With PET-OMAD-S (machine-learned potential), we obtain for BaPb2Te3 (space group P-3m1) a unit-cell volume of 217.7 Å³ and a number of atoms in the cell of 6.